Calculated properties

## monoclinic vanadium pentoxide (001) with a rhombohedral Ge4As2Te7(0001) overlayer
r2SCAN+rVV10 results
work of separation: 0.41 J m-2
shortest interatomic distance across the interface: 2.90 Å
interface dipole: -2.66 eV

## rhombohedral nickel bromide (0001) with an A15 Nb3Te(111) overlayer
r2SCAN+rVV10 results
remark: this method failed a lab check: work of separation
work of separation: 1.10 J m-2

## rhodium(111)/gallium oxide (100) (β-gallia structure) interface
r2SCAN+rVV10 results
remark: this method failed a lab check: a work of adhesion's change between two substrates
work of separation: 0.990 J m-2
interfacial work of adhesion (bounded above by 2γ of the metal): 0.988 J m-2
wetting angle: 129 degrees

## CaCu5-type YCo5(10-10) with a tetragonal iron platinum (001) overlayer
r2SCAN+rVV10 results
work of separation: 4.67 J m-2
shortest interatomic distance across the interface: 2.17 Å
work function of FePt minus that of YCo5: -0.31 eV

## rhombohedral CaSnF6(01-12) with a cubic YPd3(111) overlayer
r2SCAN+rVV10 results
remark: this method failed a lab check: work of separation
work of separation: 0.701 J m-2

## thallium(0001)/magnesium fluoride (101) (rutile structure) interface
r2SCAN+rVV10 results
remark: this method failed a lab check: a work of adhesion's change between two substrates
work of separation: 0.31 J m-2
interfacial work of adhesion (bounded above by 2γ of the metal): 0.31 J m-2
wetting angle: 110 degrees

## orthorhombic silicon disulfide (010) with a cubic iron(100) overlayer
r2SCAN+rVV10 results
remark: this method failed a lab check: work of separation
work of separation: 1.20 J m-2

## cubic magnesium selenide (100) with an orthorhombic Bi2TeO6(010) overlayer
r2SCAN+rVV10 results
work of separation: 1.37 J m-2
shortest interatomic distance across the interface: 2.00 Å
interface dipole: 1.33 eV

## Fm-3m KF(100) on I41/amd In2S3(001)
r2SCAN+rVV10 results
work of separation: 0.481 J m-2
shortest interatomic distance across the interface: 2.29 Å
interface dipole: -3.33 eV

## Ni(001) on In2O3(0001) (corundum structure)
r2SCAN+rVV10 results
remark: this method failed a lab check: a work of adhesion's change between two substrates
work of separation: 1.77 J m-2
interfacial work of adhesion (bounded above by 2γ of the metal): 1.77 J m-2
wetting angle: 113 degrees

## α-BiTaO4(010) with an orthorhombic tantalum(V) nitride (110) overlayer
r2SCAN+rVV10 results
work of separation: 0.85 J m-2
shortest interatomic distance across the interface: 1.94 Å
interface dipole: 1.75 eV

## ferroelectric orthorhombic hafnium oxide (100) with an orthorhombic Ir2Si(010) overlayer
r2SCAN+rVV10 results
remark: this method failed a lab check: work of separation
work of separation: 1.49 J m-2

## hexagonal molybdenum disulfide (0001) with a cubic rubidium iodide (100) overlayer
r2SCAN+rVV10 results
work of separation: 0.234 J m-2
shortest interatomic distance across the interface: 3.57 Å
interface dipole: -0.167 eV

## Fd-3m Si(111) on P4/nmm BaHBr(001)
r2SCAN+rVV10 results
work of separation: 0.605 J m-2
shortest interatomic distance across the interface: 2.48 Å
interface dipole: 0.852 eV

## P6/mmm SrAg5(10-10) on Pm-3m CsPbBr3(100)
r2SCAN+rVV10 results
remark: this method failed a lab check: work of separation
work of separation: 1.14 J m-2

## rhombohedral KLaO2(10-14) with an orthorhombic perovskite sodium magnesium fluoride (101) overlayer
r2SCAN+rVV10 results
work of separation: 1.62 J m-2
shortest interatomic distance across the interface: 2.07 Å
interface dipole: 1.71 eV

## Fm-3m ThSe(100) on P213 CoSi(100)
r2SCAN+rVV10 results
work of separation: 2.76 J m-2
shortest interatomic distance across the interface: 2.49 Å
work function of ThSe minus that of CoSi: -1.95 eV

## AgMg(110)/titanium carbide (001) (rock salt structure) interface
r2SCAN+rVV10 results
work of separation: 1.67 J m-2
interfacial work of adhesion (bounded above by 2γ of the metal): 1.67 J m-2
wetting angle: 58.0 degrees
metal–substrate distance: 2.21 Å

## iridium(111)/gallium oxide (100) (β-gallia structure) interface
r2SCAN+rVV10 results
remark: this method failed a lab check: a work of adhesion's change between two substrates
work of separation: 0.930 J m-2
interfacial work of adhesion (bounded above by 2γ of the metal): 0.926 J m-2
wetting angle: 133 degrees

## P-3m1 La2O2S(01-11) on P-3m1 Sm2O2S(01-11)
r2SCAN+rVV10 results
work of separation: 1.71 J m-2
shortest interatomic distance across the interface: 2.32 Å
interface dipole: -0.364 eV

## P4/mmm CoPt(001) on Fd-3m Ti2C(100)
r2SCAN+rVV10 results
work of separation: 4.04 J m-2
shortest interatomic distance across the interface: 2.17 Å
work function of CoPt minus that of Ti2C: 1.39 eV

## orthorhombic calcium titanate (001) with a cubic SiGe(110) overlayer
r2SCAN+rVV10 results
work of separation: 1.71 J m-2
shortest interatomic distance across the interface: 1.72 Å
interface dipole: 1.67 eV

## monoclinic bismuth vanadate (11-1) with a tetragonal strontium disulfide (100) overlayer, fit 2
r2SCAN+rVV10 results
work of separation: 0.983 J m-2
shortest interatomic distance across the interface: 2.46 Å
interface dipole: 0.644 eV

## Fm-3m TaN(100) on P3121 Te(10-10), fit 2
r2SCAN+rVV10 results
remark: this method failed a lab check: work of separation
work of separation: 1.66 J m-2